Compound; Space group; Method; Mean altermagnetic splitting ⟨ΔE⟩ (GGA-PBE) [eV]; Largest altermagnetic band splitting calculated with PBE [eV]; Maximum site-resolved magnetic moment calculated with PBE [μB]
VOBrF; P4mm, no. 99; PBE, unrelaxed; 0.043; 0.13; 0.67